## double perovskite MoLa2LiO6
r²SCAN+U results
cell volume (Z = 2): 252.4 Å³

## TaVIr2 intermetallic in #139
r²SCAN results
unit-cell volume (Z = 2): 118.8 Å³

## ZnPdPtSi2 (zinc palladium platinum silicide) in #5
HSE results
volume of the unit cell (Z = 2): 160.1 Å³

## ScGeInTe4 in #119
GGA-PBEsol results
unit cell volume: 402.9 Å³
number of formula units Z: 2
volume per atom: 28.78 Å³

## Ta4NiAl11 intermetallic in #21
LDA results
cell volume: 481.1 Å³
number of formula units Z: 2

## HfMnIn5 intermetallic in #123
r²SCAN results
unit cell volume (Z = 1): 155.1 Å³

## YSc3Ge4 (yttrium scandium germanide) in #8
AM05 results
unit cell volume (Z = 2): 313.3 Å³

## Sr2SnO4 in Cmce
r²SCAN results
conventional cell volume: 416.2 Å³
number of formula units Z: 4

## Rb3KCu2As2 in Pm
GGA-PBEsol results
unit-cell volume (8 atoms): 235.5 Å³

## Co2AgAl2 in R-3m
EAM (force field) results
remark: doubtful: it relaxed to a cell whose proportions differ from the given one's by over 8%
volume of the unit cell (hexagonal axes): 217.6 Å³
number of formula units Z: 3

## HfPd9Sb2 (hafnium palladium antimonide) in #123
r²SCAN results
unit-cell volume (12 atoms): 193.2 Å³

## HoPd2Ge2 (holmium palladium germanide) in #129
r²SCAN results
volume of the unit cell: 181.3 Å³
number of atoms in the cell: 10